crystal, space group, theory, remark, result, measured
monoclinic V₄LiS₈, No. 12, r2SCAN, -, E_hull 4 meV atom⁻¹; energy of cohesion 4.52 eV atom⁻¹; D(EF) 0.08 per eV per atom; bare electronic specific heat coefficient γ 2.5 mJ/(mol K²); mass per unit volume 3.28 g cm⁻³, -
monoclinic RhNa₃O₄, No. 13, r2SCAN, -, E_hull 18 meV atom⁻¹; energy of cohesion 3.89 eV atom⁻¹; D(EF) 0.21 per eV per atom; bare electronic specific heat coefficient γ 3.92 mJ/(mol K²); mass per unit volume 4.26 g cm⁻³, -
wolframite-type scandium orthoniobate (ScNbO4), -, PET-OMAD-S (machine-learned potential), -, αV/3 (300 K) 4.161 ×10⁻⁶ K⁻¹; Grüneisen coefficient at a temperature of 300 K 0.744; Cp (300 K) 114.12 J/(mol K); entropy at 298.15 K 105.96 J/(mol K), -
tetragonal Ga₅CoLu, No. 123, r2SCAN, -, S_vib(50 K) 23.8 J/(mol K); S_vib(100 K) 83.3 J/(mol K); S_vib(200 K) 179.9 J/(mol K); S_vib(298 K) 244.3 J/(mol K); S_vib(600 K) 363.3 J/(mol K); S_vib(1000 K) 451.5 J/(mol K), -
TaRhPt4, C2/m, r2SCAN, -, E_hull 43 meV atom⁻¹; energy of cohesion 6.54 eV atom⁻¹; D(EF) 0.78 per eV per atom; bare electronic specific heat coefficient γ 11.04 mJ/(mol K²); mass per unit volume 19.32 g cm⁻³; formation energy with SOC -0.512 eV atom⁻¹, -
tetragonal NiRhSrSb₂, No. 129, PBEsol+DMFT, -, electronic heat capacity coefficient 10.890 mJ/(mol K²), -
zinc-blende mercury(II) telluride (HgTe), -, r²SCAN+rVV10, -, E_hull 0.0 meV atom⁻¹; energy of cohesion 1.78 eV atom⁻¹; D(EF) 0.005 per eV per atom; bare electronic specific heat coefficient γ 0.022 mJ/(mol K²); mass per unit volume 7.84 g cm⁻³; formation energy with SOC -0.179 eV atom⁻¹, "cohesive energy 295 kJ/mol, or 1.53 eV per atom (heats of formation), density 8.12 g/cm³ (zincblende, calculated from unit cell), formation enthalpy -33.9 kJ/mol (298 K)"
cubic RhNi₄Hf, No. 216, r2SCAN, -, E_hull 11 meV atom⁻¹; energy of cohesion 5.46 eV atom⁻¹; D(EF) 0.83 per eV per atom; bare electronic specific heat coefficient γ 11.70 mJ/(mol K²); mass per unit volume 11.48 g cm⁻³; formation energy with SOC -0.398 eV atom⁻¹, -
rhombohedral Al₇Cu₂La₃, No. 166, r2SCAN, -, E_hull 0.0 meV atom⁻¹; energy of cohesion 4.24 eV atom⁻¹; D(EF) 0.45 per eV per atom; bare electronic specific heat coefficient γ 12.8 mJ/(mol K²); mass per unit volume 5.07 g cm⁻³, -
tetragonal Ti₆C₂N, No. 136, r2SCAN, -, S_vib(50 K) 3.6 J/(mol K); S_vib(100 K) 27.9 J/(mol K); S_vib(200 K) 97.2 J/(mol K); S_vib(298 K) 158.4 J/(mol K); S_vib(600 K) 293.4 J/(mol K); S_vib(1000 K) 403.2 J/(mol K), -
orthorhombic PdFe₃P₂, No. 26, r2SCAN, -, E_hull 52 meV atom⁻¹; energy of cohesion 4.47 eV atom⁻¹; D(EF) 0.25 per eV per atom; bare electronic specific heat coefficient γ 3.54 mJ/(mol K²); mass per unit volume 7.84 g cm⁻³, -
monoclinic Ir₂Mg₃La, No. 12, r2SCAN, -, E_hull 62 meV atom⁻¹; energy of cohesion 4.34 eV atom⁻¹; D(EF) 0.37 per eV per atom; bare electronic specific heat coefficient γ 5.28 mJ/(mol K²); mass per unit volume 7.95 g cm⁻³; formation energy with SOC -0.433 eV atom⁻¹, -
CrSi2-type vanadium digermanide (VGe2), -, r2SCAN, -, E_hull 95 meV atom⁻¹; energy of cohesion 4.27 eV atom⁻¹; D(EF) 0.38 per eV per atom; bare electronic specific heat coefficient γ 2.70 mJ/(mol K²); mass per unit volume 7.52 g cm⁻³, -
monoclinic Pt₆Co₂V, No. 12, r2SCAN, -, E_hull 65 meV atom⁻¹; energy of cohesion 5.63 eV atom⁻¹; D(EF) 0.76 per eV per atom; bare electronic specific heat coefficient γ 16.20 mJ/(mol K²); mass per unit volume 17.37 g cm⁻³; formation energy with SOC -0.261 eV atom⁻¹, -
Sr3CoTi2O9, P-3m1, r²SCAN+U, -, heat capacity at constant volume (50 K) 44 J/(mol K); heat capacity at constant volume (100 K) 129 J/(mol K); heat capacity at constant volume (200 K) 243 J/(mol K); heat capacity at constant volume (298 K) 298 J/(mol K); heat capacity at constant volume (600 K) 351 J/(mol K); heat capacity at constant volume (1000 K) 366 J/(mol K), -
amorphous Si60B22Al18 oxide, -, r²SCAN+rVV10, a learned potential made the glass; the cells have voids, S_vib(300 K) 1.70 k_B per atom; ZPE 107 meV atom⁻¹, -